At the SevenNet-0 (machine-learned potential) level, ZrHf4Co (P4/mmm) shows a volume of the unit cell of 121.8 Å³ and a number of formula units Z of 1.

At the DFT-HSE06 level, MgGe(BO3)2 (R-3) shows a volume of the unit cell (hexagonal axes) of 261.0 Å³ and a number of atoms in the cell of 30.

According to PET-OMat-S (machine-learned potential), zinc-blende indium monobismuthide has a volume of the unit cell (Z = 4) of 323.3 Å³.

At the r2SCAN+rVV10 level, InTeSe$_2$ (P4$_2$2$_1$2) shows a volume of the unit cell of 504.6 Å³ and a number of formula units Z of 4.

According to DFT-r2SCAN, Mo$_2$TaB$_2$ (P4/mbm) has a volume of the unit cell (10 atoms) of 118.1 Å³.

At the DFT-r2SCAN level, Pd$_2$KSb$_2$ (I4/mmm) shows a volume of the unit cell (10 atoms) of 246.0 Å³.

According to DFT-r2SCAN, BiCd2SbO6 (R3) has a volume of the unit cell (hexagonal axes, Z = 3) of 414.3 Å³.

According to DFT-r2SCAN, BiCo$_2$V (I4/mmm) has a volume of the unit cell of 290.9 Å³ and a number of atoms in the cell of 16.